| crystal | space group | case | theory | conduction band edge near k = (0.29, 0.36, 0) relative to the VBM [eV] |
|---|---|---|---|---|
| Pd(S0.25Se0.75)2 | Pbca, no. 61 | randomly mixed alloy | HSE06 | 0.84 |